r2SCAN gives Y2O3 (R-3c) a mean linear expansion coefficient α at 300 K of 5.939 ppm/K, an average Grüneisen parameter at 300 K of 1.102, a constant-pressure heat capacity (Cp) at 300 K of 102.40 J/(mol K) and a third-law entropy at 298.15 K of 102.10 J/(mol K). Measurements on Y2O3 (Ia-3) find a linear thermal expansion coefficient of 7.3 10⁻⁶/K (ceramic, 293 to 1073 K, melt-solidified, 14.8% porosity). Measurements on Y2O3 (bcc, Ia-3) find a Grüneisen parameter of 1.09 (high-temperature limit, thermal expansion data). Measurements on Y2O3 (bixbyite, Ia-3) find a heat capacity of 102 J/(mol K) (300 K). Measurements on Y2O3 (cubic, Ia-3) find a standard entropy of 99 J/(mol K) (298 K). r2SCAN gives Pt3Ge2Si2 (C2/m) an E_hull of 67 meV/atom, an E_coh of 5.35 eV/atom, an electronic DOS g(EF) of 0.25 per eV per atom, a bare linear specific-heat coefficient γb of 4.06 mJ/(mol K²), a ρ of 11.24 g/cm³ and an E_form (SOC) of -0.454 eV/atom. r2SCAN gives NiBi a volume change on formation from the elements of -18.82 %, a formation energy of 4.54 kJ/mol and an E_hull (compound itself excluded from the hull) of 4.54 kJ/mol. r2SCAN gives Pd8In2Se (P4/mmm) a constant-volume heat capacity (Cv, 50 K) of 107 J/(mol K), a constant-volume heat capacity (Cv, 100 K) of 205 J/(mol K), a constant-volume heat capacity (Cv, 200 K) of 253 J/(mol K), a constant-volume heat capacity (Cv, 298 K) of 265 J/(mol K), a constant-volume heat capacity (Cv, 600 K) of 272 J/(mol K) and a constant-volume heat capacity (Cv, 1000 K) of 274 J/(mol K). r2SCAN gives Ca2RuCu3Ge4 (P-4m2) an E_hull of 59 meV/atom, an E_coh of 4.16 eV/atom, an electronic DOS g(EF) of 0.49 per eV per atom, a bare linear specific-heat coefficient γb of 11.6 mJ/(mol K²) and a ρ of 6.36 g/cm³. r2SCAN gives Ba2MgPd3Sn4 (P-4m2) an E_hull of 60 meV/atom, an E_coh of 3.80 eV/atom, an electronic DOS g(EF) of 0.50 per eV per atom, a bare linear specific-heat coefficient γb of 11.8 mJ/(mol K²), a ρ of 7.15 g/cm³ and an E_form (SOC) of -0.680 eV/atom. r2SCAN gives Sr6NiAg (P-31c) an E_hull of 46 meV/atom, an E_coh of 2.32 eV/atom, an electronic DOS g(EF) of 0.61 per eV per atom, a bare linear specific-heat coefficient γb of 11.52 mJ/(mol K²) and a ρ of 3.24 g/cm³. r2SCAN predicts that Ca5Ge5Si2 (C2/m) has an E_hull of 113 meV/atom, an E_coh of 3.78 eV/atom, an electronic DOS g(EF) of 0.39 per eV per atom, a bare linear specific-heat coefficient γb of 11.2 mJ/(mol K²) and a ρ of 3.69 g/cm³.